Calculated properties

According to r2SCAN meta-GGA, tetragonal Fe2B [I4/mcm] has a modulus of rigidity of 137.6 GPa.
According to r2SCAN meta-GGA, orthorhombic SrIn [Fdd2] has a modulus of rigidity of 20.0 GPa, a modulus of elasticity in tension of 48.9 GPa, a Poisson's ratio (μ) of 0.23, a mass per unit volume of 4.88 g/cm3, a B of 29.4 GPa and a universal anisotropy index A^U of 0.66.
According to r2SCAN meta-GGA, beta-Na2UO4 [Pbca] has a modulus of rigidity of 32 GPa and a modulus of elasticity in tension of 82 GPa.
At the r2SCAN meta-GGA level, tetragonal Ba2AgZn3Al4 [P-4m2] shows a modulus of rigidity of 28.3 GPa, a modulus of elasticity in tension of 71.9 GPa, a Poisson's ratio (μ) of 0.27, a mass per unit volume of 5.00 g/cm3, a B of 52.8 GPa and a universal anisotropy index A^U of 0.63.
According to r2SCAN meta-GGA, hexagonal Sc3Ru2PdGa3 [P-62m] has a modulus of rigidity of 28.6 GPa, a modulus of elasticity in tension of 79.8 GPa, a Poisson's ratio (μ) of 0.40, a mass per unit volume of 7.19 g/cm3, a B of 127 GPa and a universal anisotropy index A^U of 1.6.
According to r2SCAN+rVV10, monoclinic AgZnInSe3 [Cm] has a modulus of rigidity of 17 GPa and a modulus of elasticity in tension of 46 GPa.
At the r2SCAN meta-GGA level, monoclinic Sc2Ni2Al [C2/c] shows a modulus of rigidity of 43.1 GPa, a modulus of elasticity in tension of 115 GPa, a Poisson's ratio (μ) of 0.33, a mass per unit volume of 4.85 g/cm3, a B of 114 GPa and a universal anisotropy index A^U of 0.28.
According to r2SCAN meta-GGA, hexagonal VIrSi [P-6m2] has a modulus of rigidity of 89.1 GPa, a modulus of elasticity in tension of 235 GPa, a Poisson's ratio (μ) of 0.32, a mass per unit volume of 11 g/cm3, a B of 206 GPa and a universal anisotropy index A^U of 1.1.
At the r2SCAN meta-GGA level, orthorhombic Ni3Cu [Pmmm] shows a modulus of rigidity of 86.2 GPa, a modulus of elasticity in tension of 227 GPa, a Poisson's ratio (μ) of 0.31, a mass per unit volume of 9.28 g/cm3, a B of 203 GPa and a universal anisotropy index A^U of 1.2.
According to r2SCAN meta-GGA, tetragonal MnCo4Ni4 [I4/mmm] has a modulus of rigidity of 90.8 GPa, a modulus of elasticity in tension of 237 GPa, a Poisson's ratio (μ) of 0.30, a mass per unit volume of 8.85 g/cm3, a B of 200 GPa and a universal anisotropy index A^U of 1.5.
According to r2SCAN meta-GGA, tetragonal Ir3Ge [I4/mcm] has a modulus of rigidity of 119 GPa, a modulus of elasticity in tension of 315 GPa, a Poisson's ratio (μ) of 0.33, a mass per unit volume of 18.9 g/cm3, a B of 303 GPa and a universal anisotropy index A^U of 0.06.
At the r2SCAN meta-GGA level, tetragonal AgBS2 [I-42d] shows a modulus of rigidity of 26.5 GPa, a modulus of elasticity in tension of 73.0 GPa, a Poisson's ratio (μ) of 0.38, a mass per unit volume of 4.70 g/cm3, a B of 97.1 GPa and a universal anisotropy index A^U of 0.64.
According to r2SCAN meta-GGA, orthorhombic SrMgPtZn2 [Imm2] has a modulus of rigidity of 23.2 GPa, a modulus of elasticity in tension of 61.5 GPa, a Poisson's ratio (μ) of 0.32, a mass per unit volume of 6.87 g/cm3, a B of 58.0 GPa and a universal anisotropy index A^U of 0.27.
At the r2SCAN meta-GGA level, orthorhombic AgAlSnSe4 [Imma] shows a modulus of rigidity of 23.0 GPa, a modulus of elasticity in tension of 61.6 GPa, a Poisson's ratio (μ) of 0.34, a mass per unit volume of 5.60 g/cm3, a B of 64.3 GPa and a universal anisotropy index A^U of 1.6.
At the r2SCAN meta-GGA level, tetragonal Nb5Mo4Au [P4/mmm] shows a modulus of rigidity of 61.0 GPa, a modulus of elasticity in tension of 167 GPa, a Poisson's ratio (μ) of 0.37, a mass per unit volume of 10.2 g/cm3, a B of 212 GPa and a universal anisotropy index A^U of 0.46.
According to r2SCAN meta-GGA, tetragonal TaRuRhGa [I-4m2] has a modulus of rigidity of 105 GPa, a modulus of elasticity in tension of 277 GPa, a Poisson's ratio (μ) of 0.31, a mass per unit volume of 12.9 g/cm3, a B of 249 GPa and a universal anisotropy index A^U of 0.42.